DFT results

DFT (LDA) predicts that Rh has a volume of the unit cell of 52.89 Å³, a number of atoms in the cell of 4 and a volume per atom of 13.22 Å³.